Computed values

Ni3Rh8 (space group C2/m) by r²SCAN → electrons per atom (filled shells, Ni 3d) 8.7, band centre from the Fermi level (filled shells, Ni 3d) -2.21 eV, electrons per atom (filled shells, Rh 4d) 8.2, band centre from the Fermi level (filled shells, Rh 4d) -3.09 eV